monoclinic Cu1 Y3 Zn3 (#12) was studied in r2SCAN, where its bare conduction-electron plasma energy E$_{p}$ equals 2.51 eV, its lowest bare plasma energy over all polarisations equals 1.97 eV, its energy of the lowest plasmon mode equals 12.74 eV, its −ε′/ε″ (633 nm) equals 0.52, its solar absorptance α$_{s}$ (opaque) equals 38 % and its visible transmittance T$_{vis}$ at a film thickness of 10 nm equals 34 %.
hexagonal Cd1 Y1 Zn4 (#191) was studied in MACE-MPA-0 (machine-learned potential), where its lowest q = 0 optical phonon frequency ν$_{opt}$ (minus sign if imaginary) equals 76.87 cm^-1.
Within r²SCAN + spin-orbit coupling, monoclinic Ac2 Bi1 Rb3 S6 (#12) is found to have a SOC-induced valence-band spin splitting of 0.00 meV, a valence-band spin-splitting coefficient α of 0.00 eV Å, a CB spin splitting of 0.00 meV and a spin-splitting strength α in the conduction band of 0.00 eV Å.
monoclinic Bi1 La4 Se2 Te1 (#10) was studied in r²SCAN+rVV10, where its total DOS at the Fermi energy calculated with SOC equals 0.48 per eV per atom.